Calculated properties

r2SCAN with spin–orbit coupling predicts that electron transport in C2H6KN4O4P (Fdd2) (remark: The electrons are so heavy that they may hop rather than move in bands, which the calculation assumes) has a (PF/τ)_max (300 K) of 7.8 ×10¹⁰ W/(m K² s), a (PF/τ)_max (600 K) of 10 ×10¹⁰ W/(m K² s) and a (PF/τ)_max (900 K) of 11 ×10¹⁰ W/(m K² s).
HSE06 with spin–orbit coupling predicts that electron transport in KAu(SO4)2 (C2/c) (remark: The electrons are so heavy that they may hop rather than move in bands, which the calculation assumes) has a (PF/τ)_max (300 K) of 13 ×10¹⁰ W/(m K² s) and a (PF/τ)_max (900 K) of 17 ×10¹⁰ W/(m K² s).
HSE06 with spin–orbit coupling gives hole-type charge carriers in tetragonal magnesium cobalt hydride a (PF/τ)_max (300 K) of 6.6 ×10¹⁰ W/(m K² s), a (PF/τ)_max (600 K) of 18 ×10¹⁰ W/(m K² s) and a (PF/τ)_max (900 K) of 30 ×10¹⁰ W/(m K² s).
HSE06 with spin–orbit coupling gives hole-type charge carriers in TeO2 (tellurium dioxide) (Ima2) a (PF/τ)_max (300 K) of 14 ×10¹⁰ W/(m K² s), a (PF/τ)_max (600 K) of 28 ×10¹⁰ W/(m K² s) and a (PF/τ)_max (900 K) of 36 ×10¹⁰ W/(m K² s).
HSE06 with spin–orbit coupling gives electron transport in Y3AlO6 (Cmc21) a (PF/τ)_max (300 K) of 6.6 ×10¹⁰ W/(m K² s), a (PF/τ)_max (600 K) of 16 ×10¹⁰ W/(m K² s) and a (PF/τ)_max (900 K) of 21 ×10¹⁰ W/(m K² s).
HSE06 with spin–orbit coupling gives electron transport in K2PbBe2F8 (R-3m) a (PF/τ)_max (300 K) of 11 ×10¹⁰ W/(m K² s), a (PF/τ)_max (600 K) of 10 ×10¹⁰ W/(m K² s) and a (PF/τ)_max (900 K) of 7.8 ×10¹⁰ W/(m K² s).
r2SCAN with spin–orbit coupling gives holes in Ba2DySbO6 (Fm-3m) a (PF/τ)_max (300 K) of 34 ×10¹⁰ W/(m K² s), a (PF/τ)_max (600 K) of 58 ×10¹⁰ W/(m K² s) and a (PF/τ)_max (900 K) of 67 ×10¹⁰ W/(m K² s).
r2SCAN with spin–orbit coupling gives electron transport in La3CuGeS7 (P63) a (PF/τ)_max (300 K) of 11 ×10¹⁰ W/(m K² s), a (PF/τ)_max (600 K) of 23 ×10¹⁰ W/(m K² s) and a (PF/τ)_max (900 K) of 26 ×10¹⁰ W/(m K² s).
r2SCAN with spin–orbit coupling gives holes in Mg3Se2S (Immm) a (PF/τ)_max (300 K) of 12 ×10¹⁰ W/(m K² s), a (PF/τ)_max (600 K) of 33 ×10¹⁰ W/(m K² s) and a (PF/τ)_max (900 K) of 59 ×10¹⁰ W/(m K² s).
HSE06 with spin–orbit coupling gives electrons in Sn3GeO8 (Immm) a (PF/τ)_max (300 K) of 2.0 ×10¹⁰ W/(m K² s), a (PF/τ)_max (600 K) of 5.6 ×10¹⁰ W/(m K² s) and a (PF/τ)_max (900 K) of 10 ×10¹⁰ W/(m K² s).
r2SCAN with spin–orbit coupling predicts that hole-type charge carriers in Sr(NO3)2 (strontium nitrate) (Pa-3) (remark: The holes are so heavy that they may hop rather than move in bands, which the calculation assumes) has a (PF/τ)_max (300 K) of 8.6 ×10¹⁰ W/(m K² s), a (PF/τ)_max (600 K) of 7.7 ×10¹⁰ W/(m K² s) and a (PF/τ)_max (900 K) of 7.1 ×10¹⁰ W/(m K² s).
HSE06 with spin–orbit coupling gives hole-type charge carriers in PbV2O6 (lead metavanadate) (C2/m) a (PF/τ)_max (300 K) of 9.5 ×10¹⁰ W/(m K² s), a (PF/τ)_max (600 K) of 17 ×10¹⁰ W/(m K² s) and a (PF/τ)_max (900 K) of 22 ×10¹⁰ W/(m K² s).
r2SCAN with spin–orbit coupling gives electron transport in Sc2TeO6 (scandium tellurate) (P321) a (PF/τ)_max (300 K) of 4.1 ×10¹⁰ W/(m K² s), a (PF/τ)_max (600 K) of 11 ×10¹⁰ W/(m K² s) and a (PF/τ)_max (900 K) of 20 ×10¹⁰ W/(m K² s).
HSE06 with spin–orbit coupling gives hole-type charge carriers in AgP2 (silver diphosphide) (P21/c) a maximum PF/τ at 300 K with a Seebeck coefficient of at least 100 μV/K in magnitude of 3.7 ×10¹⁰ W/(m K² s) and a maximum PF/τ at 600 K with a Seebeck coefficient of at least 100 μV/K in magnitude of 25 ×10¹⁰ W/(m K² s).
r2SCAN with spin–orbit coupling predicts that hole-type charge carriers in InAsSe3 (Cmc21) (remark: The undoped crystal's own electrons and holes change the coefficient by 10 μV/K or more up to 10¹⁸ per cm³ at 900 K, and the second set's often at heavier doping and lower temperature too. Those values hang on the gap, and on giving electrons and holes the same relaxation time. r2SCAN usually makes a gap too narrow. HSE06 gives these bands a gap of 1.12 eV) has a (PF/τ)_max (300 K) of 19 ×10¹⁰ W/(m K² s), a (PF/τ)_max (600 K) of 40 ×10¹⁰ W/(m K² s) and a (PF/τ)_max (900 K) of 53 ×10¹⁰ W/(m K² s).
r2SCAN with spin–orbit coupling gives electron transport in orthorhombic perovskite barium zirconium sulfide a (PF/τ)_max (300 K) of 21 ×10¹⁰ W/(m K² s), a (PF/τ)_max (600 K) of 51 ×10¹⁰ W/(m K² s) and a (PF/τ)_max (900 K) of 78 ×10¹⁰ W/(m K² s).
HSE06 with spin–orbit coupling gives hole-type charge carriers in In2GeSe4 (C2/m) a (PF/τ)_max (300 K) of 12 ×10¹⁰ W/(m K² s), a (PF/τ)_max (600 K) of 37 ×10¹⁰ W/(m K² s) and a (PF/τ)_max (900 K) of 63 ×10¹⁰ W/(m K² s).
HSE06 with spin–orbit coupling predicts that hole-type charge carriers in Ag2TiO3 (silver titanate) (C2/c) has a (PF/τ)_max (300 K) of 7.9 ×10¹⁰ W/(m K² s).
HSE06 with spin–orbit coupling predicts that electron transport in Ba2PtH6 (Cmce) has a (PF/τ)_max (300 K) of 16 ×10¹⁰ W/(m K² s), a (PF/τ)_max (600 K) of 50 ×10¹⁰ W/(m K² s) and a (PF/τ)_max (900 K) of 83 ×10¹⁰ W/(m K² s).
HSE06 with spin–orbit coupling predicts that electron transport in Sr3V2O8 (strontium orthovanadate) (R-3m) has a (PF/τ)_max (300 K) of 15 ×10¹⁰ W/(m K² s), a (PF/τ)_max (600 K) of 23 ×10¹⁰ W/(m K² s) and a (PF/τ)_max (900 K) of 24 ×10¹⁰ W/(m K² s).
HSE06 with spin–orbit coupling predicts that electron transport in NaLiS (P4/nmm) has a (PF/τ)_max (300 K) of 2.3 ×10¹⁰ W/(m K² s), a (PF/τ)_max (600 K) of 6.4 ×10¹⁰ W/(m K² s) and a (PF/τ)_max (900 K) of 14 ×10¹⁰ W/(m K² s).
HSE06 predicts that electron transport in Ba2DyBiO6 (Fm-3m) has a (PF/τ)_max (300 K) of 9.3 ×10¹⁰ W/(m K² s), a (PF/τ)_max (600 K) of 27 ×10¹⁰ W/(m K² s) and a (PF/τ)_max (900 K) of 46 ×10¹⁰ W/(m K² s).
r2SCAN with spin–orbit coupling predicts that hole-type charge carriers in ZrP2S6 (P42/m) has a (PF/τ)_max (300 K) of 16 ×10¹⁰ W/(m K² s) and a (PF/τ)_max (600 K) of 27 ×10¹⁰ W/(m K² s).
HSE06 with spin–orbit coupling gives electron transport in AlTaS4 (P2/m) a (PF/τ)_max (300 K) of 14 ×10¹⁰ W/(m K² s), a (PF/τ)_max (600 K) of 29 ×10¹⁰ W/(m K² s) and a (PF/τ)_max (900 K) of 45 ×10¹⁰ W/(m K² s).
HSE06 with spin–orbit coupling gives holes in BaGa4O7 (Pmn21) a (PF/τ)_max (300 K) of 7.3 ×10¹⁰ W/(m K² s), a (PF/τ)_max (600 K) of 9.8 ×10¹⁰ W/(m K² s) and a (PF/τ)_max (900 K) of 10 ×10¹⁰ W/(m K² s).
HSE06 with spin–orbit coupling predicts that electron transport in PdSe (palladium(II) selenide) (P42/m) has a (PF/τ)_max (300 K) of 2.7 ×10¹⁰ W/(m K² s), a (PF/τ)_max (600 K) of 7.0 ×10¹⁰ W/(m K² s) and a (PF/τ)_max (900 K) of 18 ×10¹⁰ W/(m K² s).
HSE06 with spin–orbit coupling predicts that hole-type charge carriers in Ba3LaScS6 (R-3c) has a (PF/τ)_max (300 K) of 9.9 ×10¹⁰ W/(m K² s), a (PF/τ)_max (600 K) of 18 ×10¹⁰ W/(m K² s) and a (PF/τ)_max (900 K) of 23 ×10¹⁰ W/(m K² s).
r2SCAN with spin–orbit coupling gives electron transport in GeSi2O6 (C2/c) a (PF/τ)_max (300 K) of 3.1 ×10¹⁰ W/(m K² s), a (PF/τ)_max (600 K) of 8.6 ×10¹⁰ W/(m K² s) and a (PF/τ)_max (900 K) of 15 ×10¹⁰ W/(m K² s).
HSE06 with spin–orbit coupling predicts that electron transport in Ca4GeSi (R-3m) has a (PF/τ)_max (300 K) of 7.5 ×10¹⁰ W/(m K² s), a (PF/τ)_max (600 K) of 21 ×10¹⁰ W/(m K² s) and a (PF/τ)_max (900 K) of 38 ×10¹⁰ W/(m K² s).
HSE06 with spin–orbit coupling gives hole-type charge carriers in BaSrZn2F8 (I-4) a (PF/τ)_max (300 K) of 5.4 ×10¹⁰ W/(m K² s), a (PF/τ)_max (600 K) of 6.9 ×10¹⁰ W/(m K² s) and a (PF/τ)_max (900 K) of 6.8 ×10¹⁰ W/(m K² s).
HSE06 with spin–orbit coupling predicts that hole-type charge carriers in Nb2Ir2InSb (I-42d) has a (PF/τ)_max (300 K) of 9.4 ×10¹⁰ W/(m K² s), a (PF/τ)_max (600 K) of 25 ×10¹⁰ W/(m K² s) and a (PF/τ)_max (900 K) of 40 ×10¹⁰ W/(m K² s).
r2SCAN with spin–orbit coupling gives hole-type charge carriers in TlBF4 (thallium tetrafluoroborate) (Pnma) a (PF/τ)_max (300 K) of 11 ×10¹⁰ W/(m K² s), a (PF/τ)_max (600 K) of 21 ×10¹⁰ W/(m K² s) and a (PF/τ)_max (900 K) of 24 ×10¹⁰ W/(m K² s).